Formula	Space group	Method	Result
AgI (silver iodide)	F-43m	GGA-PBE	conventional cell volume 293.2 Å³; number of formula units Z 4
CaO3(BrO3)	P21/m	r²SCAN	unit cell volume (16 atoms) 269.9 Å³
AlInZnSe$_{3}$Te	P1	GGA-PBEsol	unit cell volume (7 atoms) 185.8 Å³; volume per atom 26.55 Å³
PtCu5Ga2	Pbam	r²SCAN	volume of the conventional unit cell (16 atoms) 202.9 Å³
TiLi$_{2}$GeO$_{5}$	P4/nmm	HSE	unit cell volume (18 atoms) 193.7 Å³; volume per atom 10.76 Å³
InPtF$_{6}$	C2/m	rVV10	volume of the conventional unit cell 232.3 Å³; number of formula units Z 2
TiHfS2Se2	P3m1	optB86b-vdW	unit cell volume 131.3 Å³; number of formula units Z 1
In$_{2}$K$_{3}$Br$_{5}$	I4/mmm	mBEEF	volume of the conventional unit cell (20 atoms) 748.8 Å³